With r2SCAN, we obtain for PtIrMg4Si2 [No. 187] a volume of the conventional unit cell of 133.8 Å³ and a number of atoms in the cell of 8.
Calculations on Nb2CN [No. 123] with PET-OMAD-S (machine-learned potential) yield a volume of the conventional unit cell (Z = 1) of 43.00 Å³ and a volume per atom of 10.75 Å³.
Calculations on Mn2CuF6 [No. 36] with r2SCAN+U yield a volume of the conventional unit cell (Z = 4) of 461.2 Å³.
With r2SCAN+rVV10, we obtain for In2CdSiO4 [No. 164] a volume of the conventional unit cell (Z = 1) of 114.9 Å³.
With PBEsol, we obtain for WZrMoHfO8 [No. 3] a volume of the conventional unit cell of 159.7 Å³ and a number of atoms in the cell of 12.
With r2SCAN, we obtain for SnCaGeO5 [No. 2] a volume of the conventional unit cell (Z = 2) of 204.3 Å³.
Calculations on IrZrSi [No. 189] with r2SCAN yield a volume of the conventional unit cell of 143.7 Å³ and a number of atoms in the cell of 9.
Calculations on Ba3Er2P4S16 [Pbcn] with PBE yield a volume of the conventional unit cell of 2569 Å³, a number of atoms in the cell of 100 and a volume per atom of 25.69 Å³.
Calculations on CrBO4 [I-4] with SevenNet-l3i5 (machine-learned potential) yield a volume of the conventional unit cell (Z = 2) of 158.8 Å³.
Calculations on V2SiC [No. 123] with PBE yield a volume of the conventional unit cell of 47.15 Å³ and a number of atoms in the cell of 4.
Calculations on half-Heusler IrTiSb with r2SCAN yield a volume of the conventional unit cell of 231.1 Å³, a number of atoms in the cell of 12 and a volume per atom of 19.26 Å³.
With PET-OMat-S (machine-learned potential), we obtain for CoNiGa2 [Pm] a volume of the conventional unit cell of 50.86 Å³, a number of atoms in the cell of 4 and a volume per atom of 12.71 Å³.
With SOGGA, we obtain for In2AgCuSe4 [No. 82] a volume of the conventional unit cell of 405.6 Å³, a number of atoms in the cell of 16 and a volume per atom of 25.35 Å³.
Calculations on W2InLuO8 [No. 164] with r2SCAN yield a volume of the conventional unit cell (Z = 1) of 227.8 Å³ and a volume per atom of 18.98 Å³.
With r2SCAN, we obtain for Ga2IrFe4Mn [No. 25] a volume of the conventional unit cell of 103.6 Å³, a number of atoms in the cell of 8 and a volume per atom of 12.95 Å³.
Calculations on Ge6Se5Te [No. 12] with PBEsol yield a volume of the conventional unit cell (Z = 2) of 531.5 Å³.
Calculations on In2Ti4Hf2C [No. 139] with r2SCAN yield a volume of the conventional unit cell (18 atoms) of 316.3 Å³.
Calculations on CdZnPbSe4 [I-4] with PBEsol yield a volume of the conventional unit cell (Z = 2) of 379.1 Å³ and a volume per atom of 27.08 Å³.
With SevenNet-l3i5+D3(BJ) (machine-learned potential), we obtain for NbTaLi2O6 [No. 5] a volume of the conventional unit cell of 237.9 Å³ and a number of formula units Z of 2.
Calculations on Nb12Cu3Pb [Fm-3] with PBEsol yield a volume of the conventional unit cell (64 atoms) of 1076 Å³.
With r2SCAN+rVV10, we obtain for ZnSrSb2 [No. 129] a volume of the conventional unit cell (Z = 2) of 219.4 Å³ and a volume per atom of 27.43 Å³.
Calculations on ZrSeTe [No. 5] with r2SCAN+D3(BJ) yield a volume of the conventional unit cell (24 atoms) of 685.2 Å³.
With r2SCAN, we obtain for scheelite samarium vanadate a volume of the conventional unit cell (24 atoms) of 298.8 Å³ and a volume per atom of 12.45 Å³.
With MACE-MPA-0 (machine-learned potential), we obtain for ScRhLi2O4 [No. 164] a volume of the conventional unit cell of 101.1 Å³, a number of formula units Z of 1 and a volume per atom of 12.64 Å³.